DFT results

| compound | space group | theory | remark | result |
|---|---|---|---|---|
| VPd2Au | No. 47 | DFT (r2SCAN) | - | magnetic moment 0.00 μB/formula unit |
| AcC2 | No. 139 | DFT (r2SCAN) | - | magnetic moment 0.00 μB/formula unit |
| Cs2MoI3Br3 | P-3m1 | LDA+SOC | another spin order may be lower | total magnetic moment per formula unit 2.00 μB |
| Pb2MgIrO6 | No. 14 | DFT (r2SCAN) | - | net magnetic moment 0.00 μB per formula unit |
| YPtAs | P63/mmc | DFT (r2SCAN) | - | magnetic moment per formula unit 0.00 μB |
| Cs2VAt5 | No. 42 | r²SCAN+rVV10 | - | net moment per formula unit 0.00 μB |
| TiSCl | I-4m2 | DFT (r2SCAN) | - | total magnetic moment 0.00 μB/formula unit |
| Mn5Co3 | No. 65 | DFT (r2SCAN) | - | net magnetic moment 13.99 μB/formula unit |
| Ca3Lu2Ge5 | No. 63 | DFT (r2SCAN) | - | net moment 0.00 μB/formula unit |
| Mn3Fe2Ni | P3m1 | hybrid DFT (HSE06) | another spin order may be lower | net magnetic moment 19.37 μB/formula unit |
| Fe2PtNi5 | Cmmm | DFT-LDA | another spin order may be lower | net moment per formula unit 9.10 μB |
| NpS | No. 225 | hybrid DFT (HSE06) | another spin order may be lower | total spin moment 4.07 μB/formula unit |
| Li4CuMnO4 | No. 10 | HSE03 | another spin order may be lower | net moment per formula unit 4.0 μB |
| Hf5N4 | I4/m | DFT (r2SCAN) | - | magnetic moment 0.00 μB/formula unit |
| CuGaGe2P4 | No. 121 | hybrid DFT (HSE06) | - | total spin moment 0.00 μB/formula unit |
| Ta2MoN5 | No. 34 | DFT (r2SCAN) | - | total magnetic moment 0.00 μB/formula unit |